DFT results

In2PN (P-4m2, #115)
functional: PBE
cell volume (4 atoms): 83.33 Å³

TaAu2Al (P63/mmc, #194)
functional: r²SCAN
cell volume (Z = 2): 140.0 Å³